The (100) surface of TbNi2P2 (space group I4/mmm) (5.7 Å film) was studied in PBEsol+DMFT, where its electronic heat capacity coefficient γ equals 8.805 mJ/(mol K²).
GaCo5La12 (space group C2/m) was studied in r²SCAN, where its energy above hull equals 46 meV/atom, its cohesive energy equals 4.18 eV/atom, its states at Fermi level equals 0.72 per eV per atom, its unenhanced Sommerfeld coefficient equals 30.6 mJ/(mol K²) and its density equals 6.79 g/cm³.
Ga5Cu6Mg2 (space group Pm-3) was studied in r²SCAN, where its energy above hull equals 0.0 meV/atom, its cohesive energy equals 3.34 eV/atom, its states at Fermi level equals 0.24 per eV per atom, its unenhanced Sommerfeld coefficient equals 7.5 mJ/(mol K²) and its density equals 7.03 g/cm³.
Ga2AgLa6 (space group Immm) was studied in r²SCAN, where its energy above hull equals 49 meV/atom, its cohesive energy equals 3.92 eV/atom, its states at Fermi level equals 0.91 per eV per atom, its unenhanced Sommerfeld coefficient equals 19.26 mJ/(mol K²) and its density equals 6.30 g/cm³.
PtRu (space group Pmma) (at the lattice parameters of FePt) was studied in PBEsol+DMFT, where its electronic heat capacity coefficient γ equals 7.882 mJ/(mol K²).
GeSi64 (space group P-43m) was studied in r²SCAN, where its vibrational entropy (50 K) equals 65 J/(mol K), its vibrational entropy (100 K) equals 286 J/(mol K), its vibrational entropy (200 K) equals 819 J/(mol K), its vibrational entropy (298 K) equals 1287 J/(mol K), its vibrational entropy (600 K) equals 2294 J/(mol K) and its vibrational entropy (1000 K) equals 3088 J/(mol K).
Within r²SCAN, PdHf6Ge2 (space group P-62m) is found to have an energy above hull of 89 meV/atom, a cohesive energy of 6.12 eV/atom, a states at Fermi level of 0.71 per eV per atom, an unenhanced Sommerfeld coefficient of 15.03 mJ/(mol K²), a density of 12.47 g/cm³ and a formation energy with spin-orbit coupling of -0.563 eV/atom.
LaCN2Cl (space group P21/m) was studied in r²SCAN, where its isochoric heat capacity (50 K) equals 20.0 J/(mol K), its isochoric heat capacity (100 K) equals 50.5 J/(mol K), its isochoric heat capacity (200 K) equals 80.0 J/(mol K), its isochoric heat capacity (298 K) equals 92.5 J/(mol K), its isochoric heat capacity (600 K) equals 108.5 J/(mol K) and its isochoric heat capacity (1000 K) equals 116.5 J/(mol K).